Task: estimate the r²SCAN+U result for GdMn$_{2}$O$_{5}$Ra (space group No. 123).
Answer: field gradient Vzz (Mn) 0.80 ×10²¹ V/m², field gradient's asymmetry (Mn) 0.00, quadrupole coupling size (Mn) 6.38 MHz and highest NQR line (Mn) 1.91 MHz